Compound & Space group & Case & Method & Remark & Result \\
\hline
hexagonal RhPt & P$\bar{6}$m2 & - & PBEsol+DMFT & - & electronic heat capacity coefficient γ 11.960 mJ/(mol K²) \\
tetragonal Rh$_5$HfCa$_2$Si$_2$ & P4/mbm & - & r2SCAN meta-GGA & - & energy above hull 30 meV/atom; cohesive energy 5.59 eV/atom; states at Fermi level 0.27 per eV per atom; unenhanced Sommerfeld coefficient 6.4 mJ/(mol K²); density 8.31 g/cm³; formation energy with spin-orbit coupling -0.886 eV/atom \\
tetragonal Al$_4$IrRh$_3$ & P4/mmm & - & PBEsol+DMFT & - & electronic heat capacity coefficient γ 4.848 mJ/(mol K²) \\
monoclinic NbS$_4$ & C2/c & - & r²SCAN+rVV10 & - & isochoric heat capacity (50 K) 22.0 J/(mol K); isochoric heat capacity (100 K) 53.0 J/(mol K); isochoric heat capacity (200 K) 91.0 J/(mol K); isochoric heat capacity (298 K) 106.5 J/(mol K); isochoric heat capacity (600 K) 119.5 J/(mol K); isochoric heat capacity (1000 K) 123.0 J/(mol K) \\
rhombohedral TiHfN$_2$ & R$\bar{3}$m & - & r²SCAN, harmonic & - & vibrational entropy at 298 K by r2SCAN 76.8 J/(mol K); highest phonon at Γ without the LO shift by r2SCAN 559 cm⁻¹; most imaginary phonon (negative, or 0 if there is none) by r2SCAN 0 cm⁻¹; lowest optical phonon at Γ (negative if imaginary) by r2SCAN 163 cm⁻¹; mean phonon frequency by r2SCAN 351 cm⁻¹; zero-point energy by r2SCAN 65.2 meV per atom \\
monoclinic Co$_3$Ru$_7$Mo$_2$ & Pm & - & PBEsol+DMFT & - & electronic heat capacity coefficient γ 30.65 mJ/(mol K²) \\
hexagonal GaZnSc & P6$_3$/mmc & - & r2SCAN meta-GGA & - & energy above hull 41 meV/atom; cohesive energy 3.36 eV/atom; states at Fermi level 0.61 per eV per atom; unenhanced Sommerfeld coefficient 4.29 mJ/(mol K²); density 5.76 g/cm³ \\
tetragonal Zn$_2$CuMn & P4/mmm & - & r2SCAN meta-GGA & - & energy above hull 24 meV/atom; cohesive energy 2.61 eV/atom; states at Fermi level 0.33 per eV per atom; unenhanced Sommerfeld coefficient 3.08 mJ/(mol K²); density 7.71 g/cm³ \\
Ta2PtSe4S2 & C2/m & - & r²SCAN+rVV10 & - & energy above hull 26 meV/atom; cohesive energy 5.26 eV/atom; states at Fermi level 0.13 per eV per atom; unenhanced Sommerfeld coefficient 2.79 mJ/(mol K²); density 8.04 g/cm³; formation energy with spin-orbit coupling -0.834 eV/atom \\
monoclinic Ru$_6$AgPt & P2/m & - & PBEsol+DMFT & - & electronic heat capacity coefficient γ 20.168 mJ/(mol K²) \\
rhombohedral AlCuP$_2$S$_6$ & R3 & - & r²SCAN+rVV10 & - & vibrational entropy (50 K) 22 J/(mol K); vibrational entropy (100 K) 72 J/(mol K); vibrational entropy (200 K) 170 J/(mol K); vibrational entropy (298 K) 248 J/(mol K); vibrational entropy (600 K) 406 J/(mol K); vibrational entropy (1000 K) 529 J/(mol K) \\
BaZnIn3 & I-4m2 & - & r2SCAN meta-GGA & - & energy above hull 41 meV/atom; cohesive energy 2.58 eV/atom; states at Fermi level 0.35 per eV per atom; unenhanced Sommerfeld coefficient 4.15 mJ/(mol K²); density 6.49 g/cm³ \\
cubic CaBa$_4$B$_3$N$_6$ & Im$\bar{3}$m & - & r2SCAN meta-GGA & - & energy above hull 49 meV/atom; cohesive energy 5.27 eV/atom; states at Fermi level 0.71 per eV per atom; unenhanced Sommerfeld coefficient 23.5 mJ/(mol K²); density 4.76 g/cm³ \\
tetragonal AlGaZnSe$_4$ & I$\bar{4}$ & - & r2SCAN meta-GGA & - & vibrational entropy (50 K) 29.4 J/(mol K); vibrational entropy (100 K) 84.7 J/(mol K); vibrational entropy (200 K) 175.0 J/(mol K); vibrational entropy (298 K) 237.3 J/(mol K); vibrational entropy (600 K) 354.2 J/(mol K); vibrational entropy (1000 K) 442.4 J/(mol K) \\
amorphous 84.9SnO$_2$·3.8Al$_2$O$_3$·3.8In$_2$O$_3$·7.5ZnO & - & - & r²SCAN+rVV10 & a learned potential made the glass & vibrational entropy at 300 K 2.35 k_B per atom; zero-point energy 69.3 meV/atom \\
monoclinic AgTe$_2$S$_4$ & C2/m & - & r²SCAN+rVV10 & - & energy above hull 133 meV/atom; cohesive energy 2.83 eV/atom; states at Fermi level 0.03 per eV per atom; unenhanced Sommerfeld coefficient 0.49 mJ/(mol K²); density 4.48 g/cm³; formation energy with spin-orbit coupling 0.101 eV/atom \\
Th2N2S & P-3m1 & - & r2SCAN meta-GGA & - & vibrational entropy (50 K) 11.5 J/(mol K); vibrational entropy (100 K) 39.0 J/(mol K); vibrational entropy (200 K) 90.0 J/(mol K); vibrational entropy (298 K) 129.0 J/(mol K); vibrational entropy (600 K) 208.5 J/(mol K); vibrational entropy (1000 K) 270.5 J/(mol K) \\
orthorhombic AuY$_2$As & Cmcm & - & r2SCAN meta-GGA & - & energy above hull 52 meV/atom; cohesive energy 4.97 eV/atom; states at Fermi level 0.39 per eV per atom; unenhanced Sommerfeld coefficient 3.68 mJ/(mol K²); density 7.60 g/cm³; formation energy with spin-orbit coupling -1.356 eV/atom \\
tetragonal Ga$_4$Au$_3$NiCa$_2$ & P$\bar{4}$m2 & +1.2% (100) biaxial strain & PBEsol+DMFT & - & electronic heat capacity coefficient γ 11.94 mJ/(mol K²) \\
tetragonal GaAu$_4$Ba$_2$Si$_3$ & P$\bar{4}$m2 & - & r2SCAN meta-GGA & - & energy above hull 41 meV/atom; cohesive energy 3.97 eV/atom; states at Fermi level 0.43 per eV per atom; unenhanced Sommerfeld coefficient 10.1 mJ/(mol K²); density 9.35 g/cm³; formation energy with spin-orbit coupling -0.536 eV/atom \\
trigonal Si$_3$C & P31m & - & PET-OMAD-S (machine-learned potential) & - & mean linear thermal expansion coefficient at 300 K 2.216 10⁻⁶/K; mean Grüneisen parameter at 300 K 0.445; heat capacity at constant pressure at 300 K 70.24 J/(mol K); entropy at 298.15 K 59.64 J/(mol K) \\
BaMgSi & Pnma & - & r2SCAN meta-GGA & - & lowest optical phonon at the zone centre (negative if imaginary) 60.59 cm⁻¹; mean linear thermal expansion coefficient at 300 K 20.88 10⁻⁶/K; mean Grüneisen parameter at 300 K 1.335; heat capacity at constant pressure at 300 K 72.39 J/(mol K); entropy at 298.15 K 105.63 J/(mol K) \\
V6WMn2 & C2/m & - & r2SCAN meta-GGA & - & energy above hull 63 meV/atom; cohesive energy 4.78 eV/atom; states at Fermi level 0.74 per eV per atom; unenhanced Sommerfeld coefficient 15.75 mJ/(mol K²); density 8.63 g/cm³; formation energy with spin-orbit coupling -0.057 eV/atom \\
Fe3Sb & Fm-3m & - & r2SCAN meta-GGA & - & energy above hull 150 meV/atom; cohesive energy 3.99 eV/atom; states at Fermi level 0.71 per eV per atom; unenhanced Sommerfeld coefficient 6.72 mJ/(mol K²); density 8.88 g/cm³; formation energy with spin-orbit coupling 0.153 eV/atom \\
YRh2Zn3 & P6/mmm & - & PBEsol+DMFT & - & electronic heat capacity coefficient γ 7.170 mJ/(mol K²) \\
cubic IrTi$_2$Mg & Fm$\bar{3}$m & lattice parameters set to MgSc$_2$Ir values & PBEsol+DMFT & - & electronic heat capacity coefficient γ 17.068 mJ/(mol K²) \\
Hf3Co6Si2 & Im-3m & - & r2SCAN meta-GGA & - & energy above hull 52 meV/atom; cohesive energy 5.66 eV/atom; states at Fermi level 0.70 per eV per atom; unenhanced Sommerfeld coefficient 18.0 mJ/(mol K²); density 10.73 g/cm³; formation energy with spin-orbit coupling -0.505 eV/atom \\
orthorhombic NiW$_2$B$_2$ & Immm & - & PET-OMAD-S (machine-learned potential) & - & lowest optical phonon at the zone centre (negative if imaginary) 164.7 cm⁻¹; mean linear thermal expansion coefficient at 300 K 5.907 10⁻⁶/K; mean Grüneisen parameter at 300 K 1.746; heat capacity at constant pressure at 300 K 98.80 J/(mol K); entropy at 298.15 K 103.05 J/(mol K) \\
orthorhombic AlZn$_2$Hf$_2$ & Cmmm & - & r2SCAN meta-GGA & - & energy above hull 26 meV/atom; cohesive energy 4.19 eV/atom; states at Fermi level 0.45 per eV per atom; unenhanced Sommerfeld coefficient 5.30 mJ/(mol K²); density 9.91 g/cm³; formation energy with spin-orbit coupling -0.340 eV/atom \\
CrMn2AlB4 & Pmmm & - & r2SCAN meta-GGA & - & energy above hull 0.0 meV/atom; cohesive energy 5.18 eV/atom; states at Fermi level 0.32 per eV per atom; unenhanced Sommerfeld coefficient 6.08 mJ/(mol K²); density 5.36 g/cm³ \\
Pt8Ge & I4/mmm & - & r2SCAN meta-GGA & - & energy above hull 52 meV/atom; cohesive energy 5.57 eV/atom; states at Fermi level 1.11 per eV per atom; unenhanced Sommerfeld coefficient 23.58 mJ/(mol K²); density 19.82 g/cm³; formation energy with spin-orbit coupling -0.078 eV/atom \\
MnIn2SeS3 & P1 & - & r²SCAN+rVV10 & - & isochoric heat capacity (50 K) 55.3 J/(mol K); isochoric heat capacity (100 K) 102.2 J/(mol K); isochoric heat capacity (200 K) 147.0 J/(mol K); isochoric heat capacity (298 K) 161.0 J/(mol K); isochoric heat capacity (600 K) 170.8 J/(mol K); isochoric heat capacity (1000 K) 173.6 J/(mol K) \\